First-principles data

Calculations on Ti3TaC (Pm-3m, cubic) with HSE06 yield a bulk modulus B0 of 180 GPa.

Calculations on Zr3NbBi (C2/m) with r2SCAN yield a bare conduction-electron plasma energy Ep of 2.58 eV, a minimum unscreened plasma energy over polarizations of 2.06 eV, a lowest-energy plasmon of 17.09 eV, a solar-weighted absorptance of an optically thick sample of 42 %, a luminous transmittance of a 10 nm thick film of 19 % and a width of the energy range where the principal components of Re ε differ in sign of 0.00 eV.

Calculations on TaV2AuN (P4/mmm, tetragonal) with r2SCAN yield a lightness (L*) of 77, a CIELAB a* of 0.00, a CIELAB b* (+ yellow, − blue) of -1 and a C* of 1.

With r2SCAN+U, we obtain for RbCeCl4 (Pnma, orthorhombic) a μ0M of 0.070 T.

With r2SCAN+rVV10, we obtain for P-3m1 PtSe2(0001) on Pm-3m TbMg(110) a work of separation of 2.01 J/m2, a shortest distance across the interface of 2.52 Å and a contact potential difference (CPD) of 1.28 eV.

Calculations on V3P (P4_2/n, tetragonal) with r2SCAN yield an elastic tensor component C11 of 302 GPa, an elastic tensor component C12 of 203 GPa, an elastic tensor component C13 of 140 GPa, an elastic tensor component C33 of 357 GPa, an elastic tensor component C44 of 114 GPa and an elastic tensor component C66 of 140 GPa.

Calculations on CsCl-type CoSi with r2SCAN yield a mean energy for a set of vacant lattice sites of -0.61 eV.

With r2SCAN, we obtain for K5WO6 (C2/m, monoclinic) a net magnetization of 0.08 Bohr magnetons per atom.

With r2SCAN, we obtain for Nb2Pd (P4/nmm, tetragonal) a number of electrons in occupied 4d states per Nb atom of 4.2, a centre of gravity of the occupied Nb 4d states with respect to the Fermi energy of -2.00 eV, a number of electrons in occupied 4d states per Pd atom of 9.2 and a centre of gravity of the occupied Pd 4d states with respect to the Fermi energy of -3.57 eV.

With r2SCAN + SOC, we obtain for electrons as charge carriers in Sn2OF5 (C2/m, monoclinic) a Seebeck coefficient at 300 K and a carrier concentration of 1e+18 cm⁻³ of -405 μV K⁻¹, a Seebeck coefficient at 300 K and a carrier concentration of 1e+19 cm⁻³ of -214 μV K⁻¹ and a Seebeck coefficient at 300 K and a carrier concentration of 1e+20 cm⁻³ of -70 μV K⁻¹.

Calculations on SrBr2 (P4_2/mnm, tetragonal) with HSE06 yield a calculated Eg (direct) of 5.62 eV.

With r2SCAN+rVV10, we obtain for La6BiSb2Se3 (C2/m, monoclinic) (remark: metallic, and in good metals electrons carry most of the heat) a B/G of 1.81, a longitudinal wave velocity of 4.10 km s⁻¹, a shear sound velocity of 2.31 km s⁻¹, a mean acoustic wave velocity of 2.57 km s⁻¹, a Debye temperature TD of 242 K and a κL,min of 0.48 W/(m·K).

Calculations on KCu2H3P2O8F2 (C2/m, monoclinic) with r2SCAN+U yield a hull distance of 2 meV per atom and a calculated density of 3.32 g/cm³.

With r2SCAN, we obtain for a SrO2(105) slab (I4/mmm, tetragonal) (terminated by a half-occupied layer of SrO2, with SrO2 beneath, from the bulk band edges) a conduction band minimum below the vacuum level of 0.79 eV.

With PET-OMat-S (machine-learned potential), we obtain for Nb4Ga4BiSb3 (I4mm, tetragonal) a single-crystal elastic constant C44 of 77.18 GPa, a Poisson's ratio (Hill) of 0.273, a longitudinal sound speed in the polycrystalline material of 4.701 km s⁻¹, a vt (polycrystal) of 2.627 km s⁻¹ and a θD^el of 321.1 K.

Calculations on MgZrNi2 (P4/mmm) with r2SCAN yield an optical absorption per unit volume of a small spherical particle in water between 400 and 700 nm of 17 μm²/μm³ and an optical absorption per unit volume of a small spherical particle in water between 700 and 1350 nm of 7.9 μm²/μm³.

Calculations on CaEu2ReO6 (P2_1/c, monoclinic) with r2SCAN yield a minimum rhenium–oxygen bond distance d_min of 1.95 Å, a minimum calcium–oxygen bond distance d_min of 2.28 Å and a minimum europium–oxygen bond distance d_min of 2.40 Å.

Calculations on YbPtPb2 (P4/mmm) with PBEsol yield a bulk modulus B0 of 75 GPa.

With r2SCAN with HSE06 band edges, we obtain for a substitutional W impurity at the Ta site (W_Ta) in hexagonal perovskite Ba5Ta4O15 (Wyckoff site 2c, atomic coordinates 0, 0, 0.31) (remark: further charges may be stable) a 0–0 transition energy for hole capture starting from charge state 0 of 3.67 eV, a lattice relaxation energy for hole capture by the 0 charge state of 0.89 eV, an average phonon energy ⟨ħω⟩ for hole trapping at a defect of charge 0 of 84 meV, a lower bound to the Huang-Rhys S factor for hole capture at a centre in charge state 0 of 10.6, a classical barrier ΔEb for non-radiative hole capture in the 0 charge state of 2.15 eV and an emission maximum assuming radiative hole capture by a center of charge 0 of 2.77 eV.

With r2SCAN+rVV10, we obtain for HgSnSe (Cmme, orthorhombic) a reflectance at a wavelength of 450 nm of 59 %, a reflectance at a wavelength of 550 nm of 57 %, a reflectance at a wavelength of 633 nm of 54 % and a reflectance at a wavelength of 650 nm of 54 %.

Calculations on YPt3Cu2 (P6/mmm, hexagonal) with r2SCAN yield an Y-site Vzz of 3.72 ×10²¹ V/m², a ηQ(Y) of 0.00, a Cu-site Vzz of -5.59 ×10²¹ V/m², a ηQ(Cu) of 0.00, an absolute value of eQV_zz/h at the copper nucleus of 29.8 MHz and a position of the highest-frequency peak in the copper NQR spectrum of 14.9 MHz.

Calculations on SrSc2O4 (C2/m, monoclinic) with HSE06+D3(BJ) yield a calculated smallest valence-to-conduction band gap at the same k-point of 5.121 eV.

With PBEsol, we obtain for MnCu2Ag2ZnAl2 (P4/mmm, tetragonal) (superlattice with 2/2 periodicity) a net magnetization of 0.43 Bohr magnetons per atom.

Calculations on Y7Fe2Te2 (Imm2, orthorhombic) with r2SCAN yield an elastic tensor component C44 of 35.0 GPa, an elastic tensor component C55 of 38.6 GPa and an elastic tensor component C66 of 43.8 GPa.

With r2SCAN, we obtain for Ba2Sn3Ge2 (C2/m, monoclinic) a reflectance at a wavelength of 450 nm of 51 %, a reflectance at a wavelength of 550 nm of 48 %, a reflectance at a wavelength of 633 nm of 49 % and a reflectance at a wavelength of 650 nm of 48 %.

Calculations on HgCrF5 (C2/c, monoclinic) with r2SCAN+U yield an average Bader volume per Hg atom of 18.2 Å^3, an average Bader volume per Cr atom of 7.5 Å^3 and an average Bader volume per F atom of 14.5 Å^3.

Calculations on the 119Sn nuclear gamma resonance (NGR) spectrum of LaScCu2Sn2 (P-3m1, trigonal) with r2SCAN yield a Sn Mössbauer isomer shift with respect to CaSnO3 or SnO2 of 1.69 mm/s, a Sn quadrupole splitting of -0.23 mm/s, a Sn-site Vzz of 2.77 ×10²¹ V/m² and a ηQ(Sn) of 0.00.

Calculations on RhSeF (C2/m, monoclinic) (at T = 300 K) with r2SCAN+rVV10 yield an a-axis κph within one 100 nm crystallite of 4.1 W/(m·K), a κL ∥ b (within one 100 nm grain) of 20 W/(m·K) and a c-axis κph within one 100 nm crystallite of 10 W/(m·K).

With r2SCAN, we obtain for MgRuF6 (R-3) an average Bader volume per Mg atom of 4.5 Å^3, an average Bader volume per Ru atom of 10.4 Å^3 and an average Bader volume per F atom of 14.2 Å^3.

Calculations on Li on Sr's site in SrSiO3 (P-1) (site 2i at 0.41 0.77 0.35, in the growth that favours it most) with r2SCAN with HSE06 band edges (remark: further charges may be stable) yield a formation energy with the Fermi level at midgap of 0.48 eV.

Calculations on a neutral Pd-site vacancy (V_Pd) in merenskyite (PdTe2) (μ_Pd at the Pd-rich limit) with r2SCAN+rVV10 yield an unrelaxed formation energy E_f of 1.95 eV and a total magnetic moment change ΔM of 0.0 μ_B.

Calculations on CaIn2S4 (Imma, orthorhombic) with r2SCAN yield a conduction-band density-of-states effective mass of 0.16 m0, a CB effective density of states at 300 K of 1.6e+18 cm^-3, an energy of the next conduction band above the lowest one of 0.80 eV, an effective mass (holes) of 0.88 m0, a DOS effective mass m*_DOS (holes) of 1.7 m0 and an effective valence band density of states (300 K) of 5.5e+19 cm^-3.